Simulation summary

When ScNi5Al4 in P4/mmm is calculated with DFT-r2SCAN, the phonon-limited in-plane resistivity ρ_ab at 300 K is 8.650 micro-ohm cm, the phonon-limited resistivity along the c axis at 300 K is 13.79 micro-ohm cm, the EPC constant λ is 0.315 and the 300 K electron mean free path is 11.79 nm.
We ran PET-OMAD-S (machine-learned potential) on hexagonal magnesium zinc oxide (Mg5ZnO6) in P-6m2 (+1% (11-20) biaxial strain) and found that its isotropic average of the lattice thermal conductivity tensor at 300 K is 21.31 W/mK, its phonon thermal conductivity κ_ph in the plane normal to c at 300 K is 20.24 W/mK, its κ_L,c(300 K) is 23.45 W/mK and its isotopically pure lattice thermal conductivity κ_pure at 300 K, averaged over x, y and z is 22.13 W/mK.
We ran DFT-r2SCAN on orthorhombic BaTeO4 in Pbcn and found that its mean Bader atomic volume of barium is 26.5 Å³, its mean Bader atomic volume of tellurium is 9.0 Å³ and its mean Bader atomic volume of oxygen is 16.7 Å³.
We ran DFT-r2SCAN on tetragonal yttrium palladium platinum boride (Y2Pd4Pt2B) in P4/mmm and found that its bulk modulus B is 155 GPa.